{"compound": "GdCoGa2", "space_group": "Cmmm", "method": "r²SCAN", "unit cell volume [Å³]": 291.8, "number of formula units Z": 4}
{"compound": "MgSn4Te5", "space_group": "I4/m", "method": "MACE-MPA-0 (machine-learned potential)", "unit cell volume [Å³]": 635.0, "number of atoms in the cell": 20}
{"compound": "SrAl2SnO6", "space_group": "R32", "method": "MACE-MPA-0 (machine-learned potential)", "unit cell volume (hexagonal axes, Z = 3) [Å³]": 326.3}
{"compound": "Nb2MoAl9", "space_group": "Fmmm", "method": "PBEsol", "unit cell volume [Å³]": 737.6, "number of atoms in the cell": 48}
{"compound": "Cd2SiS4", "space_group": "I-42m", "method": "PBEsol", "unit cell volume (14 atoms) [Å³]": 335.1}
{"compound": "dicalcium silicate", "space_group": "Fd-3m", "method": "r²SCAN", "unit cell volume [Å³]": 677.6, "number of atoms in the cell": 56}
{"compound": "zinc-blende GaSb", "space_group": "F-43m", "method": "LAK", "unit cell volume (8 atoms) [Å³]": 245.0}
{"compound": "copper aluminum disulfide", "space_group": "P4_2/m", "method": "PET-OMat-S (machine-learned potential)", "unit cell volume (Z = 2) [Å³]": 197.9, "volume per atom [Å³]": 24.74}
{"compound": "AgTlSe", "space_group": "Pnma", "method": "PBE", "unit cell volume [Å³]": 304.7, "number of atoms in the cell": 12}
{"compound": "K4Ge(P2S6)2", "space_group": "C2/c", "method": "r2SCAN+D4", "unit cell volume [Å³]": 2160, "number of atoms in the cell": 84, "volume per atom [Å³]": 25.72}
{"compound": "RhPt2Bi4", "space_group": "C2/m", "method": "PBEsol", "unit cell volume (14 atoms) [Å³]": 331.8, "volume per atom [Å³]": 23.70}
{"compound": "LiLa2O3", "space_group": "Immm", "method": "r²SCAN", "unit cell volume (12 atoms) [Å³]": 172.8}
{"compound": "Au2Ag6Bi", "space_group": "Immm", "method": "r²SCAN", "unit cell volume [Å³]": 338.5, "number of atoms in the cell": 18, "volume per atom [Å³]": 18.81}
{"compound": "RuVO4", "space_group": "P-42_1m", "method": "r2SCANh", "unit cell volume [Å³]": 121.2, "number of formula units Z": 2}
{"compound": "YFAt2", "space_group": "Cm", "method": "r2SCAN+D3(BJ)", "unit cell volume (8 atoms) [Å³]": 238.4}
{"compound": "W2Ir3Zn", "space_group": "P4/mmm", "method": "optB86b-vdW", "unit cell volume [Å³]": 87.90, "number of atoms in the cell": 6}
{"compound": "Cu3Au5", "space_group": "Amm2", "method": "PET-MAD-S 1.6 (machine-learned potential)", "unit cell volume (16 atoms) [Å³]": 249.3}
{"compound": "Sr2Cu", "space_group": "Fm-3m", "method": "MACE-MPA-0 (machine-learned potential)", "unit cell volume [Å³]": 439.6, "number of formula units Z": 4}
{"compound": "La3ScO6", "space_group": "Ia-3", "method": "r²SCAN", "unit cell volume [Å³]": 1330, "number of atoms in the cell": 80}
{"compound": "SrPtSn3", "space_group": "Fmm2", "method": "PBEsol", "unit cell volume [Å³]": 515.8, "number of atoms in the cell": 20}
{"compound": "BaMgMoO5", "space_group": "C2/m", "method": "r²SCAN", "unit cell volume (160 atoms) [Å³]": 2531}
{"compound": "MgZnAl4Se8", "space_group": "F-43m", "method": "MACE-MPA-0 (machine-learned potential)", "unit cell volume (56 atoms) [Å³]": 1237}
{"compound": "BiAlTe", "space_group": "R-3m", "method": "r2SCAN+rVV10", "unit cell volume (hexagonal axes, 18 atoms) [Å³]": 617.2}
{"compound": "MgPa3O8", "space_group": "Pm-3m", "method": "HSE06", "unit cell volume [Å³]": 150.4, "number of formula units Z": 1}
{"compound": "Sc2S2BrI", "space_group": "Pmm2", "method": "LDA", "unit cell volume [Å³]": 153.2, "number of atoms in the cell": 6, "volume per atom [Å³]": 25.54}
{"compound": "CaSn2Cd3O6", "space_group": "P4mm", "method": "LDA", "unit cell volume [Å³]": 210.0, "number of atoms in the cell": 12}
{"compound": "bct Sn", "space_group": "I4/mmm", "method": "r²SCAN", "unit cell volume [Å³]": 54.17, "number of atoms in the cell": 2}
{"compound": "BeZnSe2", "space_group": "I-42d", "method": "HSE06", "unit cell volume [Å³]": 317.5, "number of formula units Z": 4}
{"compound": "Pd5AgSe", "space_group": "P4/mmm", "method": "HISS", "unit cell volume (7 atoms) [Å³]": 112.6}
{"compound": "InAl2GaAs2Sb2", "space_group": "Pm", "method": "HISS+SOC", "unit cell volume [Å³]": 214.8, "number of atoms in the cell": 8}
{"compound": "BaCo9As3P2", "space_group": "P63/mmc", "method": "PBE", "unit cell volume [Å³]": 414.3, "number of formula units Z": 2, "volume per atom [Å³]": 13.81}
{"compound": "Ti3Zn2In", "space_group": "P4/mmm", "method": "SevenNet-0 (machine-learned potential)", "unit cell volume (6 atoms) [Å³]": 101.3}